Computed values

Zn2EuSb2 (space group P-3m1, no. 164) by r²SCAN => crystal density 6.63 g/cm3, E_hull (compound itself excluded from the hull) -31 meV/atom, cohesive energy Ec 2.64 eV/atom, DOS(EF) 0.11 per eV per atom